Crystal, Symmetry, Case, Theory, Remark, Result
K3PSe3S, Cm, -, PBEsol, doubtful, directional harmonic mean hole mass ⟨1/mh*⟩⁻¹ 1.987 m_e
Fr2TlGaCl6, Fm-3m, -, PBEsol, -, directional harmonic mean hole mass ⟨1/mh*⟩⁻¹ 0.698 m_e; G_VRH 9.20 GPa; E_VRH 24.38 GPa; C11 46.46 GPa; C12 11.48 GPa
LuInSe2, R-3m, -, PBEsol, -, directional harmonic mean hole mass ⟨1/mh*⟩⁻¹ 0.176 m_e; G_VRH 26.50 GPa; E_VRH 66.28 GPa; C11 78.28 GPa; C12 20.15 GPa
Sr2UZnO6, Fm-3m, -, HSE06, doubtful, directional harmonic mean hole mass ⟨1/mh*⟩⁻¹ 1.240 m_e
ZnPb4S4Se, P1, -, N12, doubtful, directional harmonic mean hole mass ⟨1/mh*⟩⁻¹ 0.386 m_e
K2GeBr3Cl2I, Cm, -, PBEsol, doubtful, directional harmonic mean hole mass ⟨1/mh*⟩⁻¹ 1.400 m_e
InGaSTe, R3m, "sheet, 1 layer", r2SCAN+D3(BJ)-ATM+SOC, -, directional harmonic mean hole mass ⟨1/mh*⟩⁻¹ 0.178 m_e
MgBeSn2As4, I-4, -, rVV10, doubtful: the gap is so narrow that the bands may be inverted, directional harmonic mean hole mass ⟨1/mh*⟩⁻¹ 0.070 m_e